Calculations on the neutral boron interstitial in YPd6Cu6 in C2/m, #12 (supercell of 26 atoms) with r2SCAN+D3(BJ) yield an average DOS within approximately ±0.4 eV of the Fermi level of 0.323 states/eV per atom.

With HLE17, we obtain for TiMo2NbC4 in P-1, #2 an average DOS within approximately ±0.4 eV of the Fermi level of 0.358 states/eV per atom.